Calculated properties

Sr3Zn4Si2 in C2/m by PET-MAD-S 1.6 (machine-learned potential) -> conventional cell volume 434.0 Å³, number of formula units Z 2, volume per atom 24.11 Å³
Nb2VN3 in P-3m1 by r²SCAN -> unit-cell volume (18 atoms) 183.6 Å³
BaMgH4 in Cmcm by HSE -> unit-cell volume 322.6 Å³, number of formula units Z 4, volume per atom 13.44 Å³
wurtzite-derived beryllium silicon nitride by LDA -> unit cell volume 130.5 Å³, number of formula units Z 4
potassium nitrite in C2 by GGA-PBEsol -> volume of the conventional unit cell 145.4 Å³, number of formula units Z 2, volume per atom 18.17 Å³
Ti6PdAg in Pm-3 by MS2 -> unit cell volume 129.6 Å³, number of atoms in the cell 8, volume per atom 16.20 Å³
PtAuPd2Zn4 in Pmmm by PET-OMat-S (machine-learned potential) -> unit-cell volume (8 atoms) 119.2 Å³
BiCrMoO6 in Pna21 by r2SCAN+U -> unit cell volume (Z = 4) 435.2 Å³
Mg3Ni2Ga9 in Immm by r²SCAN -> unit cell volume (28 atoms) 450.5 Å³
NaCl-type lutetium mononitride by LDA -> unit cell volume (Z = 4) 101.2 Å³
SrLa2Nb2O9 in I4/mmm by MACE-MPA-0 (machine-learned potential) -> conventional cell volume (28 atoms) 406.9 Å³, volume per atom 14.53 Å³
TiPdS2 in P-6m2 by OFR2 -> volume of the unit cell 70.18 Å³, number of atoms in the cell 4